DFT results

Compound	Space group	expt.	Theory	Remark	Result
C9H11CuNO3	P-1	-	r2SCAN+rVV10	-	distance to the convex hull 188 meV per atom; crystal binding energy relative to isolated atoms 4.78 eV atom⁻¹; theoretical density 1.79 g/cm^3
Ho2O2S	P-3m1	density = 8.02 g/cm³ (X-ray)	DFT-r2SCAN	4f levels left out	distance to the convex hull 0.0 meV per atom; theoretical density 8.15 g/cm^3
InLaO3	Imma	-	DFT-r2SCAN	-	distance to the convex hull 31 meV per atom; crystal binding energy relative to isolated atoms 5.74 eV atom⁻¹; theoretical density 7.09 g/cm^3
Ga4Mn3AcO12	Im-3	-	r2SCAN+U	-	distance to the convex hull 23 meV per atom; theoretical density 6.91 g/cm^3; formation energy with SOC -2.323 eV atom⁻¹
Na3YSc2Te6	C2/m	-	r2SCAN+rVV10	-	distance to the convex hull 5 meV per atom; crystal binding energy relative to isolated atoms 4.06 eV atom⁻¹; theoretical density 4.78 g/cm^3; formation energy with SOC -1.452 eV atom⁻¹
MoBaKF6	P-31c	-	r2SCAN+U	-	distance to the convex hull 44 meV per atom; theoretical density 4.12 g/cm^3
IrCuAc2O8	P-1	-	DFT-r2SCAN	-	distance to the convex hull 105 meV per atom; crystal binding energy relative to isolated atoms 5.30 eV atom⁻¹; theoretical density 7.23 g/cm^3; formation energy with SOC -1.906 eV atom⁻¹
Tl2AsHS4	P1	-	r2SCAN+rVV10	-	distance to the convex hull 44 meV per atom; crystal binding energy relative to isolated atoms 3.06 eV atom⁻¹; theoretical density 5.31 g/cm^3; formation energy with SOC -0.219 eV atom⁻¹
SnScCuSe3	C2/m	-	DFT-r2SCAN	-	distance to the convex hull 99 meV per atom; crystal binding energy relative to isolated atoms 4.05 eV atom⁻¹; theoretical density 5.71 g/cm^3; formation energy with SOC -0.919 eV atom⁻¹
VHfO4F	C2/m	-	DFT-r2SCAN	-	distance to the convex hull 10 meV per atom; crystal binding energy relative to isolated atoms 6.53 eV atom⁻¹; theoretical density 5.58 g/cm^3; formation energy with SOC -3.205 eV atom⁻¹
RhYTeO6	P-31c	-	DFT-r2SCAN	-	distance to the convex hull 0.0 meV per atom; crystal binding energy relative to isolated atoms 5.13 eV atom⁻¹; theoretical density 6.11 g/cm^3; formation energy with SOC -1.912 eV atom⁻¹
Cr2NiNa3S6	C2/m	-	DFT-r2SCAN	-	distance to the convex hull 28 meV per atom; crystal binding energy relative to isolated atoms 3.79 eV atom⁻¹; theoretical density 3.35 g/cm^3
Ga2BaAs2	P21/c	Ga2BaAs2 (phase not stated): density = 5.53 g/cm³ (200 K, calculated from X-ray cell)	r2SCAN+rVV10	-	distance to the convex hull 0.0 meV per atom; crystal binding energy relative to isolated atoms 3.70 eV atom⁻¹; theoretical density 5.56 g/cm^3
Tl2Mg(SO4)2·6H2O	P21/c	density = 3.573 g/cm³ (293 K)	DFT-r2SCAN	-	distance to the convex hull 0.0 meV per atom; crystal binding energy relative to isolated atoms 3.91 eV atom⁻¹; theoretical density 3.60 g/cm^3; formation energy with SOC -1.333 eV atom⁻¹
PtNaRbF6	P312	-	DFT-r2SCAN	-	distance to the convex hull 26 meV per atom; crystal binding energy relative to isolated atoms 3.74 eV atom⁻¹; theoretical density 4.19 g/cm^3; formation energy with SOC -2.339 eV atom⁻¹
Ga2MgBr4	C2/m	-	r2SCAN+rVV10	-	distance to the convex hull 88 meV per atom; crystal binding energy relative to isolated atoms 2.98 eV atom⁻¹; theoretical density 4.11 g/cm^3
SrAgScS3	P21/m	-	DFT-r2SCAN	-	distance to the convex hull 45 meV per atom; crystal binding energy relative to isolated atoms 4.67 eV atom⁻¹; theoretical density 4.27 g/cm^3
RuCu2BiO6	C2/c	-	r2SCAN+U	-	distance to the convex hull 127 meV per atom; theoretical density 6.90 g/cm^3; formation energy with SOC -0.934 eV atom⁻¹
C3H9Cl2PPt	P21/c	-	r2SCAN+rVV10	-	distance to the convex hull 0.0 meV per atom; crystal binding energy relative to isolated atoms 3.91 eV atom⁻¹; theoretical density 3.01 g/cm^3; formation energy with SOC -0.373 eV atom⁻¹
GaLiF4	Cmmm	-	DFT-r2SCAN	-	distance to the convex hull 8 meV per atom; crystal binding energy relative to isolated atoms 4.33 eV atom⁻¹; theoretical density 4.06 g/cm^3
CoMn2(PO4)3	P-1	-	r2SCAN+U	-	distance to the convex hull 34 meV per atom; theoretical density 3.57 g/cm^3
WTiZn2O6	R3	-	r2SCAN+U	-	distance to the convex hull 81 meV per atom; theoretical density 7.12 g/cm^3
Lu2BaO4	Cmcm	-	DFT-r2SCAN	-	distance to the convex hull 45 meV per atom; crystal binding energy relative to isolated atoms 6.68 eV atom⁻¹; theoretical density 8.72 g/cm^3
Rb3TlTh2Se6	C2/m	-	r2SCAN+rVV10	-	distance to the convex hull 24 meV per atom; crystal binding energy relative to isolated atoms 4.48 eV atom⁻¹; theoretical density 5.73 g/cm^3; formation energy with SOC -1.651 eV atom⁻¹